SevenNet-l3i5 (machine-learned potential) predicts that InGaNSb [P3m1] has a unit cell volume of 90.80 Å³ and a number of formula units Z of 1.
PET-MAD-S 1.6 (machine-learned potential) predicts that tetragonal Pb4Pt4YLa [P4mm] has a conventional cell volume (Z = 1) of 245.8 Å³.
PBEsol gives monoclinic potassium cyanide (KCN) [Cc] a cell volume V of 269.2 Å³ and a number of atoms in the cell of 12.
r2SCAN+rVV10 gives orthorhombic rubidium fluoroberyllate (Rb2BeF4) [Pnma] a cell volume (28 atoms) of 444.9 Å³.
r2SCAN predicts that MnFeGe [P-62m] has a unit-cell volume (Z = 3) of 118.1 Å³ and a volume per atom of 13.12 Å³.
LDA predicts that orthorhombic GaAu2Mg2 [Immm] has a unit cell volume (Z = 2) of 181.8 Å³.
PBEsol gives cubic FeCrVSi [F-43m] a conventional cell volume of 180.1 Å³ and a number of formula units Z of 4.
rev-vdW-DF2 gives rhombohedral Mo6BiTe6I [R-3] a cell volume (hexagonal axes, Z = 6) of 2154 Å³.
r2SCAN0 gives antifluorite dimagnesium stannide a cell volume V (Z = 4) of 305.5 Å³.
PBE predicts that tetragonal InRh2Zr2 [P4/mbm] has a unit-cell volume (Z = 2) of 189.7 Å³.
r2SCAN predicts that orthorhombic lead(II) titanate (PbTiO3) [Imma] has a conventional cell volume of 243.6 Å³, a number of atoms in the cell of 20 and a volume per atom of 12.18 Å³.
r2SCAN gives triclinic Zn2AgI5 [P1] a volume of the unit cell of 307.1 Å³, a number of atoms in the cell of 8 and a volume per atom of 38.39 Å³.
BEEF-vdW gives hexagonal TlY2RbS4 [P-6m2] a unit cell volume (8 atoms) of 219.9 Å³.
r2SCAN-L predicts that trigonal Al2Au2MgBa [P-3m1] has a unit cell volume of 139.0 Å³ and a number of atoms in the cell of 6.
LDA predicts that Cu3VSTe3 [R3m] has a conventional cell volume (hexagonal axes) of 545.6 Å³ and a number of formula units Z of 3.
r2SCAN gives cubic IrMgLi2 [P-43m] a unit cell volume of 232.8 Å³, a number of formula units Z of 4 and a volume per atom of 14.55 Å³.
PBEsol gives rhombohedral Al3Mg [R-3m] a cell volume V (hexagonal axes, Z = 3) of 211.1 Å³.
r2SCAN+rVV10 gives BaSiP2 [I-42d] a volume of the unit cell (Z = 4) of 389.8 Å³ and a volume per atom of 24.36 Å³.
PBE gives monoclinic Fe3Mn [P2/m] a cell volume of 44.81 Å³ and a number of atoms in the cell of 4.
r2SCAN predicts that hexagonal vanadium diphosphide (VP2) [P6/mmm] has a unit-cell volume of 38.64 Å³, a number of atoms in the cell of 3 and a volume per atom of 12.88 Å³.
HSE06 gives rhombohedral trirhenium nonachloride (ReCl3) [R-3m] (remark: it relaxed far from the starting structure) a cell volume (hexagonal axes) of 2256 Å³ and a number of formula units Z of 18.
r2SCAN+rVV10 predicts that orthorhombic EuLiSb [Pnma] has a volume of the unit cell of 307.1 Å³, a number of atoms in the cell of 12 and a volume per atom of 25.59 Å³.
HISS+SOC predicts that Cs2K4I5Br [Amm2] has a unit cell volume of 1178 Å³ and a number of formula units Z of 2.
SevenNet-l3i5 (machine-learned potential) predicts that rhombohedral Al2Ga4N3P3 [R3] has a volume of the unit cell (hexagonal axes) of 562.1 Å³ and a number of formula units Z of 3.
HSE06 gives TaRh [P4/mmm] a unit cell volume of 31.01 Å³, a number of atoms in the cell of 2 and a volume per atom of 15.51 Å³.
SevenNet-l3i5 (machine-learned potential) predicts that tetragonal Pd2CeSi2 [I4/mmm] has a volume of the conventional unit cell (Z = 2) of 177.7 Å³.
r2SCAN predicts that ZnH4C4O4 [C2] has a cell volume (26 atoms) of 273.0 Å³.
PBEsol predicts that rhombohedral GaPdMg2O6 [R3] has a cell volume (hexagonal axes, 30 atoms) of 305.5 Å³.
LDA gives CaGaH5 [F-43m] a unit cell volume of 247.4 Å³, a number of atoms in the cell of 28 and a volume per atom of 8.834 Å³.
PBE predicts that orthorhombic ordered Ta0.5Nb0.5N [Imm2] has a unit cell volume (8 atoms) of 87.57 Å³ and a volume per atom of 10.95 Å³.
r2SCAN gives NaBiO2 [P-3m1] a unit cell volume of 144.8 Å³ and a number of formula units Z of 2.
rVV10 predicts that MnPd2O6 [P-31m] has a cell volume V (Z = 1) of 102.4 Å³.